Computed values

Compound  Symmetry  Functional  Result
ordered Sc₀.₆Al₀.₄N  Immm  r²SCAN  cell volume 203.6 Å³; number of atoms in the cell 20
ThIr₃B₂  P6/mmm  GGA-PBE  cell volume (Z = 1) 84.42 Å³
D019 Ti₃Ga  P6₃/mmc  PET-OMAD-S (machine-learned potential)  cell volume (8 atoms) 125.7 Å³
Pt₄Cu  I4/m  MS-PBEl  cell volume 142.8 Å³; number of atoms in the cell 10
TlErTe₂  R3̄m  r2SCAN+rVV10  cell volume (hexagonal axes, 12 atoms) 401.2 Å³
Hf₁₅SiO₃₂  Im3̄m  r²SCAN  cell volume (96 atoms) 1007 Å³
BaCo₂Ga₂  I4/mmm  PET-OMat-S (machine-learned potential)  cell volume (10 atoms) 206.0 Å³; volume per atom 20.60 Å³
CdCu₃S₄  P3m1  GGA-PBE  cell volume (8 atoms) 156.7 Å³